We ran r2SCAN+rVV10 on Au2(SeO3)2(SeO4) in Cmc21 and found that its B/G is 2.08, its longitudinal acoustic velocity is 3.42 km s⁻¹, its speed of sound (transverse waves) is 1.85 km s⁻¹, its v$_{m}$ is 2.07 km s⁻¹, its θ$_{D}$ is 252 K and its κ$_{min}$ is 0.67 W/(m K).
When monoclinic Ge$_{7}$F$_{16}$ in Cc is calculated with r2SCAN+rVV10, the B/G is 1.77, the longitudinal acoustic velocity is 3.22 km s⁻¹, the speed of sound (transverse waves) is 1.83 km s⁻¹, the v$_{m}$ is 2.04 km s⁻¹, the θ$_{D}$ is 249 K and the κ$_{min}$ is 0.65 W/(m K).
We ran r²SCAN on tetragonal La$_{4}$Si$_{2}$O$_{7}$Se$_{3}$ in I4$_{1}$/amd and found that its B/G is 2.24, its longitudinal acoustic velocity is 5.42 km s⁻¹, its speed of sound (transverse waves) is 2.87 km s⁻¹, its v$_{m}$ is 3.21 km s⁻¹, its θ$_{D}$ is 368 K and its κ$_{min}$ is 0.92 W/(m K).
When monoclinic Y$_{2}$Mn$_{2}$Ge$_{2}$C in C2/m is calculated with r²SCAN (remark: metallic, and in good metals electrons carry most of the heat), the B/G is 1.59, the longitudinal acoustic velocity is 5.35 km s⁻¹, the speed of sound (transverse waves) is 3.13 km s⁻¹, the v$_{m}$ is 3.47 km s⁻¹, the θ$_{D}$ is 400 K and the κ$_{min}$ is 0.97 W/(m K).